Calculated properties

Formula, Symmetry, Theory, Result
ScMnLa2S5, Cmc2_1, r2SCAN, mean atomic volume 21.7 A^3/atom
InTeI, P2_1/c, r2SCAN + spin-orbit coupling, "bandgap (r2SCAN, SOC included) 1.71 eV"